{"compound": "Mo₁₀B₄AsP", "space_group": "I422", "method": "PBEsol+DMFT", "Sommerfeld parameter γ [mJ/(mol K²)]": 29.12}
{"compound": "IrNbP", "space_group": "P-62m", "method": "PBEsol+DMFT", "Sommerfeld parameter γ [mJ/(mol K²)]": 5.688}
{"compound": "NaRuFeP2", "space_group": "C2", "method": "PBEsol+DMFT", "Sommerfeld parameter γ [mJ/(mol K²)]": 9.390}
{"compound": "WV2", "space_group": "Fd-3m", "method": "PBEsol+DMFT", "Sommerfeld parameter γ [mJ/(mol K²)]": 4.248}